Ca6AuZn in I4/mmm, no. 139 / r2SCAN / Vzz at the Zn nucleus -1.17 ×10²¹ V/m² / ηQ(Zn) 0.00 / magnitude of CQ(Zn) 3.45 MHz / highest Zn NQR frequency 1.03 MHz
Pt9Ga2Sn in P4/mmm, no. 123 / r2SCAN / Vzz at the Ga nucleus -0.48 ×10²¹ V/m² / ηQ(Ga) 0.00 / magnitude of CQ(Ga) 1.99 MHz / highest Ga NQR frequency 0.994 MHz / Vzz at the Sn nucleus 2.86 ×10²¹ V/m² / ηQ(Sn) 0.00
TlPbVO5 in C2/c, no. 15 / r2SCAN / Vzz at the Tl nucleus -48.1 ×10²¹ V/m² / ηQ(Tl) 0.26 / Vzz at the Pb nucleus -28.9 ×10²¹ V/m² / ηQ(Pb) 0.96 / Vzz at the V nucleus 1.13 ×10²¹ V/m² / ηQ(V) 0.16
BaAgGa in P2_13, no. 198 / r2SCAN / Vzz at the Ba nucleus -2.89 ×10²¹ V/m² / ηQ(Ba) 0.00 / magnitude of CQ(Ba) 16.5 MHz / highest Ba NQR frequency 8.25 MHz / Vzz at the Ag nucleus 13.8 ×10²¹ V/m² / ηQ(Ag) 0.00
FeAuCl5 in P-1, no. 2 / r2SCAN+U+rVV10 / Vzz at the Fe nucleus 7.65 ×10²¹ V/m² / ηQ(Fe) 0.64
Ca3Ni2As3 in Cmcm, no. 63 / r2SCAN / Vzz at the Ni nucleus 2.90 ×10²¹ V/m² / ηQ(Ni) 0.71 / magnitude of CQ(Ni) 11.4 MHz / highest Ni NQR frequency 6.14 MHz
TiFe3Ni12 in P4/mmm, no. 123 / r2SCAN / Vzz at the Ti nucleus -0.03 ×10²¹ V/m²
CeTh4O10 in R-3m, no. 166 / r2SCAN / Vzz at the Ce nucleus -3.32 ×10²¹ V/m² / ηQ(Ce) 0.00